{"compound": "Rb₃MnO₃", "space_group": "#14", "method": "r2SCAN+U", "magnetization M [μB per atom]": 0.00}
{"compound": "CaCo(AsO4)F", "space_group": "C2/c", "method": "r2SCAN+U", "EFG Vzz (F) [×10²¹ V/m²]": 6.26, "F quadrupolar asymmetry parameter ηQ": 0.76}
{"compound": "BaIrGa2", "space_group": "R-3m", "method": "GGA-PBEsol", "cell volume per atom [Å³ per atom]": 23.0}
{"compound": "RuSi", "space_group": "Immm", "method": "r²SCAN", "remark": "metallic, and in good metals electrons carry most of the heat", "electronic part of the thermal conductivity at 300 K derived from the electrical resistivity via the W–F law [W m⁻¹ K⁻¹]": 37, "bulk/shear modulus ratio": 2.09, "longitudinal sound velocity [km/s]": 7.04, "transverse acoustic velocity [km/s]": 3.80, "Debye sound velocity vD [km/s]": 4.24, "Debye temperature [K]": 534, "minimum lattice thermal conductivity [W m⁻¹ K⁻¹]": 1.5}
{"compound": "TiW₂C₂", "space_group": "#71", "method": "HSE", "frequency of the lowest Γ-point optical mode (negative values denote imaginary frequencies) [cm⁻¹]": 163.8}
{"compound": "Y₂ZnRhO₆", "space_group": "#14", "method": "r²SCAN", "second-order elastic constant C44 [GPa]": 94.3, "second-order elastic constant C55 [GPa]": 58.9, "second-order elastic constant C66 [GPa]": 70.5, "second-order elastic constant C15 [GPa]": 0.0, "second-order elastic constant C25 [GPa]": 2.9, "second-order elastic constant C35 [GPa]": -8.3}
{"compound": "ZnFeSnO₄", "space_group": "#74", "method": "r2SCAN+U", "rate of change of the band gap with pressure [meV/GPa]": 18.3, "theoretical dE_g/d ln V [eV]": -2.89, "theoretical hydrostatic deformation potential of the lowest direct gap (dE/d ln V) [eV]": -2.79, "fractional change in magnetic moment per fractional change in volume": 0.07, "hydrostatic bulk modulus [GPa]": 158}
{"compound": "CdTe", "system": "argon interstitial migration, q = 0", "method": "RPA+ on HSE06's orbitals", "remark": "this method missed its lab check", "3D migration barrier [eV]": 0.88}
{"compound": "PtAu₃", "space_group": "#123", "system": "using the NiAu₃ cell parameters", "method": "EAM (force field)", "frequency of the lowest Γ-point optical mode (negative values denote imaginary frequencies) [cm⁻¹]": 73.16}
{"compound": "Mg5InAl", "space_group": "P4/mmm", "method": "r²SCAN", "modulus of the aluminum nuclear quadrupole coupling e²Qq/h [MHz]": 5.89, "Al NQR frequency ν_NQR (highest line) [MHz]": 1.77}
{"compound": "ZrCuGe₂", "space_group": "#129", "method": "r²SCAN", "relative change in cell parameter a (%) for a relative volume change of 1%": 0.30, "percent expansion of the c axis for 1% volume expansion": 0.40}
{"compound": "Ag₂TeBr₆", "space_group": "#148", "method": "r2SCAN+rVV10", "bulk elastic modulus [GPa]": 19}